DFT results

KNa2CuO2 (I4mm) | DFT-HSE06 | theoretical least direct gap: 3.72 eV | theoretical band gap with spin-orbit coupling: 3.24 eV
KBaPaO4 (I4mm) | DFT-r2SCAN | theoretical least direct gap: 3.70 eV | theoretical band gap with spin-orbit coupling: 3.22 eV
lithium lanthanum indium oxide Li2LaInO4 (I-42m) | DFT-r2SCAN | theoretical least direct gap: 3.75 eV
calcium zinc oxide Ca4ZnO5 (R-3m) | r2SCAN+rVV10 | theoretical least direct gap: 4.00 eV
barium calcium tin oxide Ba4Ca2Sn9O24 (C2/m) | DFT-HSE06 | theoretical least direct gap: 4.20 eV
KSb3O4Cl2 (Amm2) | DFT-HSE06 | theoretical least direct gap: 3.23 eV | theoretical band gap with spin-orbit coupling: 2.93 eV | theoretical least direct gap with spin-orbit coupling: 3.19 eV
barium platinum sulfide BaPt2S3 (P4_12_12) | DFT-HSE06 | theoretical least direct gap: 2.38 eV | theoretical band gap with spin-orbit coupling: 2.30 eV | theoretical least direct gap with spin-orbit coupling: 2.38 eV
garnet-type Ca3Rh2Ge3O12 | DFT-r2SCAN | theoretical least direct gap: 2.13 eV